Crystal	Space group	Case	Functional	Remark	Magnetization M [μ_B/atom]
TbHgTl$_5$Pb	Immm, no. 71	-	DFT (PBEsol)	4f moments left out	0.00
Rb2CaBiI	P4/nmm	-	rev-vdW-DF2	-	0.00
C14 CaMg$_2$	-	-	DFT (PBE)	-	0.00
NbOF	R3m	-	DFT (PBE)	-	0.00
ordered Cs$_{0.8}$Rb$_{0.2}$Br	Immm, no. 71	-	HSEsol	-	0.00
LiNbTeS	R3m	-	DFT (r2SCAN)	-	0.00
RuZn3	P63/mmc	-	DFT (r2SCAN)	-	0.00
EuPdCd	Pnma, no. 62	-	DFT (PBE)	-	2.33
Tl2MnPdF6	P4/mmm	-	hybrid DFT (HSE06)	-	0.00
LiRuIn$_2$	Fm$\bar{3}$m, no. 225	-	DFT (r2SCAN)	-	0.00
PdNi	C2/m, no. 12	(100)-oriented surface, 4.3 Å film	DFT (PBE)	-	0.59
LiSr2Pt2	Immm	-	DFT (PBEsol)	-	0.00
AgHg2GaTe4	Cm	-	HSE06+D3	-	0.00
Li$_2$YP$_2$	I4/mmm, no. 139	-	DFT (r2SCAN)	-	0.00
LiAgCuO$_2$	C2/m, no. 12	-	DFT (r2SCAN)	-	0.00
Hg4Sc2O5	C2/m	-	DFT (r2SCAN)	-	0.00